First-principles data

V3MoO8 [P2/m] by DFT-PBEsol (remark: another spin order may be lower) → magnetic moment 3.90 μB per formula unit
Sn5Sb4Te3 [P3m1] by r2SCAN+rVV10 → magnetic moment 0.00 μB per formula unit
GaZn2CuNi3Ta [P4/nmm] by DFT-r2SCAN → magnetic moment 0.00 μB per formula unit
ZnSe2S [Ama2] by DFT-r2SCAN → magnetic moment 0.00 μB per formula unit
PuNiAcS4 [P-1] by DFT-r2SCAN → magnetic moment 0.00 μB per formula unit
FeMnV2 [Fm-3m] by DFT-PBEsol → magnetic moment 0.42 μB per formula unit
AlInSb2 [P-4m2] by DFT-HSE06 → magnetic moment 0.00 μB per formula unit
MnAg2TeO6 [R3] by r2SCAN+U → magnetic moment 3.0 μB per formula unit
Ag5Cr [Cmmm] by AM05 → magnetic moment 0.00 μB per formula unit
EuOBr (europium oxybromide) [P4/nmm] by r2SCAN+rVV10 (remark: the magnetic order is undecided) → magnetic moment 6.0 μB per formula unit
Tl3Au5CuAs4P2 [P2_1/m] by DFT-r2SCAN → magnetic moment 0.00 μB per formula unit
PdCoMn4Nb6 [I4/mmm] by DFT-r2SCAN (remark: another spin order may be lower) → magnetic moment 8.06 μB per formula unit
Pt6CrV [P4/mmm] by DFT-PBEsol → magnetic moment 3.87 μB per formula unit
BeGa2SiN4 [I-4] by DFT-r2SCAN → magnetic moment 0.00 μB per formula unit
Ba18Sr35ZnO54 [P1] by DFT-r2SCAN → magnetic moment 0.00 μB per formula unit
BiMnO3 [R3] by DFT-HSE06 (remark: not the ground state) → magnetic moment 1.0 μB per formula unit